Calculated properties

Compound; Symmetry; Case; experiment; Theory; Remark; Result
Sr2Sc2O5; C2/m, No. 12; -; -; r2SCAN meta-GGA; without LO-TO splitting; highest optical phonon frequency at Γ 609 cm⁻¹
Y2GeP; Cmcm, No. 63; -; -; r2SCAN meta-GGA; -; "C11 163 GPa; C12 43.6 GPa; C13 67.7 GPa; C22 172 GPa; C23 29.4 GPa; C33 157 GPa"
Pd10InHgSe2; I4/mmm, No. 139; +1% biaxial strain in the (001) plane; -; GGA-PBEsol; -; V/N 16 Å^3/atom
ZnV2O6; Pbcn; F on O's site, site 8d at 0.25 0.36 0.4; -; r2SCAN with HSE06 band edges; further charges may be stable; FWHM at room temperature of the luminescence from hole capture by a centre of charge 0 0.52 eV
iron dioxide; P42nm, No. 102; -0.8% uniaxial strain along [100]; -; HSE06 hybrid DFT; -; maximum local spin moment 1.876 Bohr magnetons
vanadium(III) phosphate; P63mc, No. 186; -; -; r2SCAN+U; -; "⟨q_Bader⟩(V) 2.06 e; ⟨q_Bader⟩(P) 3.94 e; ⟨q_Bader⟩(O) -1.50 e"
Sc3AsSe; R3m, No. 160; -; -; r2SCAN meta-GGA; -; formation energy -1.3 eV per atom
MgHfZr2; P4/mmm, No. 123; -; -; r2SCAN meta-GGA; -; "C11 148 GPa; C12 35.0 GPa; C13 60.4 GPa; C33 85.1 GPa; C44 60.7 GPa; C66 26.4 GPa"
RhPdZnIn; F-43m; -; -; r2SCAN meta-GGA; -; formation energy -0.5 eV per atom
Rb2LaCeO4; P2/m, No. 10; -; -; r2SCAN+U; -; "Rb 4p electron count per atom (filled states) 5.9; centre of gravity of the occupied Rb 4p states with respect to the top of the valence band -12.86 eV; La 5d electron count per atom (filled states) 1.2; centre of gravity of the occupied La 5d states with respect to the top of the valence band -4.17 eV; La 4f electron count per atom (filled states) 0.2; centre of gravity of the occupied La 4f states with respect to the top of the valence band -3.35 eV"
LaPd2AlSn; P4/nmm, No. 129; -; -; r2SCAN meta-GGA; -; "La 5d partial density of states at the Fermi level per eV per La atom 0.89; La 4f partial density of states at the Fermi level per eV per La atom 0.083; Pd 4d partial density of states at the Fermi level per eV per Pd atom 0.22; Al 3p partial density of states at the Fermi level per eV per Al atom 0.83; Sn 5s partial density of states at the Fermi level per eV per Sn atom 0.065; Sn 5p partial density of states at the Fermi level per eV per Sn atom 0.36"
Na4B2O5; C2/c, No. 15; at 300 K; -; r2SCAN meta-GGA; -; "percentage ratio of third-order to harmonic forces under classical thermal sampling 15; Γ_4ph as a percentage of Γ_total for heat-carrying phonons 20; coherence contribution to lattice thermal conductivity in percent 32"
C2/c Lu2SiO5(20-1) on Pnnm CaBr2(010); -; -; -; r2SCAN+rVV10; -; "work of separation 1.01 J m-2; shortest nearest-neighbour distance across the interface 2.19 angstrom; interface dipole potential -1.42 eV"
Ba2SnS4; Ama2, No. 40; -; -; GGA-PBEsol; without LO-TO splitting; highest optical phonon frequency at Γ 339 cm⁻¹
zinc silicate-III; -; lithium-on-zinc substitution (Li_Zn); -; DD-RSH-CAM; further charges may be stable; "acceptor level (0/-1) above Ev 2.50 eV; acceptor level (0/-1) below Ec 4.56 eV"
Na5NdW4O16; I41/a, No. 88; -; density = 5.43 g/cm³ (tetragonal, from lattice constants); r2SCAN meta-GGA; 4f levels left out; "formation energy relative to the convex hull 5 meV per atom; ρ_calc 5.45 g cm⁻³; DFT+SOC formation energy -2.500 eV per atom"
Cu2MoO4; Fddd; (110) surface; -; r2SCAN+U; perhaps lowered by a distortion; surface energy 0.3 J m-2
La6Al2GeS14; P3; -; -; r2SCAN meta-GGA; -; splitting of the top two valence bands 0.05 eV
Zr4PTe4; C2/m; -; -; r2SCAN+rVV10; -; ρ × λ (worst axis) 200 ×10⁻¹⁶ Ω m²
Ba2SnTe3; C2/c; holes; -; r2SCAN + SOC; -; "Seebeck coefficient (1e+18 cm⁻³ doping, 600 K) 750 uV/K; Seebeck coefficient (1e+19 cm⁻³ doping, 600 K) 551 uV/K; Seebeck coefficient (1e+20 cm⁻³ doping, 600 K) 353 uV/K; Seebeck coefficient (1e+21 cm⁻³ doping, 600 K) 155 uV/K"
CaN; C2/m, No. 12; -; -; HSE06 hybrid DFT; -; calculated Eg^dir 1.28 eV
Sr2W2N5; C2/m, No. 12; -; -; r2SCAN meta-GGA; -; "shortest W–N distance 1.78 angstrom; shortest Sr–N distance 2.50 angstrom"
SrMnIrP2; I-4m2, No. 119; -; -; r2SCAN meta-GGA; -; "Sr 4d partial density of states at the Fermi level per eV per Sr atom 0.10; Mn 3d partial density of states at the Fermi level per eV per Mn atom 0.52; Ir 5d partial density of states at the Fermi level per eV per Ir atom 0.42; P 3p partial density of states at the Fermi level per eV per P atom 0.12"
AgCuAl2; I-4m2, No. 119; -; -; GGA-PBEsol; without LO-TO splitting; highest optical phonon frequency at Γ 318 cm⁻¹